Simulation summary

| Formula | Space group | Method | Result |
|---|---|---|---|
| Lu$_3$NiGa$_2$In$_3$ | P$\bar{6}$2m, hexagonal | r2SCAN | unit cell volume (9 atoms) 184.3 Å³; volume per atom 20.48 Å³ |
| CaAuMgSi2 | I-4m2 | TPSS | unit cell volume (10 atoms) 194.5 Å³ |
| Ni$_3$AlGe | P$\bar{1}$, triclinic | r2SCAN | unit cell volume 116.7 Å³; number of atoms in the cell 10 |
| BeAl$_2$SiN$_4$ | I$\bar{4}$2m, tetragonal | SevenNet-0 (machine-learned potential) | unit cell volume (Z = 2) 153.3 Å³ |
| ZrSnO4 | Cmmm | r2SCAN | unit cell volume 150.2 Å³; number of atoms in the cell 12 |
| TlAgZn$_2$Cl$_6$ | C2/c, monoclinic | r2SCAN+rVV10 | unit cell volume 1072 Å³; number of atoms in the cell 40; volume per atom 26.81 Å³ |
| NbCoPb | F$\bar{4}$3m, cubic | PBEsol | unit cell volume (12 atoms) 213.1 Å³; volume per atom 17.76 Å³ |
| La$_2$MgS$_4$ | Pnma, orthorhombic | r2SCAN+rVV10 | unit cell volume (Z = 4) 784.8 Å³ |